DFT results

amorphous Ge45Te50Se5
functional: r2SCAN+rVV10
remark: a learned potential made the glass; this method failed its lab check; its conductivities tend to be low
κ_AF at 100 K: 0.161 W/mK
κ_AF at 150 K: 0.169 W/mK
κ_AF at 200 K: 0.172 W/mK
κ_AF at 250 K: 0.173 W/mK
κ_AF at 400 K: 0.175 W/mK
κ_AF at 500 K: 0.175 W/mK

amorphous B67N9H24 (at.%, ρ = 1.426 g/cm³)
functional: r2SCAN+rVV10
remark: a learned potential made the glass; this method failed its lab check; its conductivities tend to be low
κ_AF at 100 K: 0.244 W/mK
κ_AF at 150 K: 0.364 W/mK
κ_AF at 200 K: 0.469 W/mK
κ_AF at 250 K: 0.556 W/mK
κ_AF at 400 K: 0.725 W/mK
κ_AF at 500 K: 0.787 W/mK

amorphous In14Te86
functional: r2SCAN+rVV10
remark: a learned potential made the glass; this method failed its lab check; its conductivities tend to be low
κ_AF at 100 K: 0.132 W/mK
κ_AF at 150 K: 0.137 W/mK
κ_AF at 200 K: 0.139 W/mK
κ_AF at 250 K: 0.139 W/mK
κ_AF at 400 K: 0.140 W/mK
κ_AF at 500 K: 0.141 W/mK

amorphous Si54Al25B14Ti7 oxide
functional: r2SCAN+rVV10
remark: a learned potential made the glass; this method failed its lab check; its conductivities tend to be low
κ_AF at 600 K: 1.03 W/mK

amorphous (Al2O3)0.25(SiO2)0.5(K2O)0.179(SrO)0.071
functional: r2SCAN+rVV10
remark: a learned potential made the glass; the cells have voids; this method failed its lab check; its conductivities tend to be low
κ_AF at 100 K: 0.391 W/mK
κ_AF at 150 K: 0.526 W/mK
κ_AF at 200 K: 0.618 W/mK
κ_AF at 250 K: 0.683 W/mK
κ_AF at 400 K: 0.795 W/mK
κ_AF at 500 K: 0.834 W/mK

amorphous (In2O3)0.667(HfO2)0.333
functional: r2SCAN+rVV10
remark: a learned potential made the glass; this method failed its lab check; its conductivities tend to be low
κ_AF at 100 K: 0.432 W/mK
κ_AF at 150 K: 0.571 W/mK
κ_AF at 200 K: 0.670 W/mK
κ_AF at 250 K: 0.737 W/mK
κ_AF at 400 K: 0.840 W/mK
κ_AF at 500 K: 0.870 W/mK

amorphous (La2O3)0.905(ZrO2)0.095
functional: r2SCAN+rVV10
remark: a learned potential made the glass; this method failed its lab check; its conductivities tend to be low
κ_AF at 600 K: 0.787 W/mK

amorphous (In2O3)0.429(SnO2)0.571
functional: r2SCAN+rVV10
remark: a learned potential made the glass; this method failed its lab check; its conductivities tend to be low
κ_AF at 600 K: 0.917 W/mK

amorphous Si0.88Al0.12O0.496N0.963
functional: r2SCAN+rVV10
remark: a learned potential made the glass; this method failed its lab check; its conductivities tend to be low
κ_AF at 100 K: 0.490 W/mK
κ_AF at 150 K: 0.785 W/mK
κ_AF at 200 K: 1.01 W/mK
κ_AF at 250 K: 1.18 W/mK
κ_AF at 400 K: 1.49 W/mK
κ_AF at 500 K: 1.59 W/mK

amorphous Ge5Sb13Te76S6
functional: r2SCAN+rVV10
remark: a learned potential made the glass; this method failed its lab check; its conductivities tend to be low
κ_AF at 100 K: 0.138 W/mK
κ_AF at 150 K: 0.142 W/mK
κ_AF at 200 K: 0.144 W/mK
κ_AF at 250 K: 0.145 W/mK
κ_AF at 400 K: 0.146 W/mK
κ_AF at 500 K: 0.146 W/mK

amorphous Ti65Hf35 oxide
functional: r2SCAN+rVV10
remark: a learned potential made the glass; this method failed its lab check; its conductivities tend to be low
κ_AF at 600 K: 1.19 W/mK

amorphous Ge6Sb37Te57
functional: r2SCAN+rVV10
remark: a learned potential made the glass; this method failed its lab check; its conductivities tend to be low
κ_AF at 600 K: 0.160 W/mK

amorphous Si0.75Zr0.25O1.607N0.262
functional: r2SCAN+rVV10
remark: a learned potential made the glass; this method failed its lab check; its conductivities tend to be low
κ_AF at 100 K: 0.410 W/mK
κ_AF at 150 K: 0.571 W/mK
κ_AF at 200 K: 0.685 W/mK
κ_AF at 250 K: 0.768 W/mK
κ_AF at 400 K: 0.918 W/mK
κ_AF at 500 K: 0.973 W/mK

amorphous Si58N33O9 at 2.595 g/cm³
functional: r2SCAN+rVV10
remark: a learned potential made the glass; this method failed its lab check; its conductivities tend to be low
κ_AF at 600 K: 1.06 W/mK

amorphous Sb13Te39Se48
functional: r2SCAN+rVV10
remark: a learned potential made the glass; this method failed its lab check; its conductivities tend to be low
κ_AF at 100 K: 0.141 W/mK
κ_AF at 150 K: 0.147 W/mK
κ_AF at 200 K: 0.149 W/mK
κ_AF at 250 K: 0.150 W/mK
κ_AF at 400 K: 0.151 W/mK
κ_AF at 500 K: 0.152 W/mK

amorphous (ZrO2)0.609(La2O3)0.149(TiO2)0.138(SiO2)0.103
functional: r2SCAN+rVV10
remark: a learned potential made the glass; this method failed its lab check; its conductivities tend to be low
κ_AF at 600 K: 0.998 W/mK

amorphous Ge20As44Se36
functional: r2SCAN+rVV10
remark: a learned potential made the glass; this method failed its lab check; its conductivities tend to be low
κ_AF at 100 K: 0.140 W/mK
κ_AF at 150 K: 0.150 W/mK
κ_AF at 200 K: 0.154 W/mK
κ_AF at 250 K: 0.156 W/mK
κ_AF at 400 K: 0.158 W/mK
κ_AF at 500 K: 0.159 W/mK

amorphous Ga27Si19Sb8Te46
functional: r2SCAN+rVV10
remark: a learned potential made the glass; this method failed its lab check; its conductivities tend to be low
κ_AF at 600 K: 0.159 W/mK

amorphous In19Se81
functional: r2SCAN+rVV10
remark: a learned potential made the glass; this method failed its lab check; its conductivities tend to be low
κ_AF at 600 K: 0.156 W/mK

amorphous Si25Te15Se60
functional: r2SCAN+rVV10
remark: a learned potential made the glass; this method failed its lab check; its conductivities tend to be low
κ_AF at 100 K: 0.114 W/mK
κ_AF at 150 K: 0.123 W/mK
κ_AF at 200 K: 0.129 W/mK
κ_AF at 250 K: 0.133 W/mK
κ_AF at 400 K: 0.138 W/mK
κ_AF at 500 K: 0.140 W/mK

amorphous Si82Mg18 oxide
functional: r2SCAN+rVV10
remark: a learned potential made the glass; this method failed its lab check; its conductivities tend to be low
κ_AF at 100 K: 0.470 W/mK
κ_AF at 150 K: 0.660 W/mK
κ_AF at 200 K: 0.791 W/mK
κ_AF at 250 K: 0.884 W/mK
κ_AF at 400 K: 1.05 W/mK
κ_AF at 500 K: 1.11 W/mK

amorphous Sn71Ga29 oxide
functional: r2SCAN+rVV10
remark: a learned potential made the glass; this method failed its lab check; its conductivities tend to be low
κ_AF at 600 K: 0.940 W/mK

amorphous Ti51Pb40Nb9 oxide
functional: r2SCAN+rVV10
remark: a learned potential made the glass; this method failed its lab check; its conductivities tend to be low
κ_AF at 600 K: 0.771 W/mK

amorphous Si60N40 (ρ = 2.467 g/cm³)
functional: r2SCAN+rVV10
remark: a learned potential made the glass; this method failed its lab check; its conductivities tend to be low
κ_AF at 600 K: 1.06 W/mK